Computed values

compound & symmetry & system & theory & average nearest-neighbor distance [angstrom] & thickness excluding van der Waals radii [angstrom] & average interlayer spacing [angstrom] \\
\hline
NbS2Cl2 & C2/m & two-dimensional (2D) nanosheet, 2 layers thick & PBE+D3(BJ) & 2.328 & 10.28 & 6.218 \\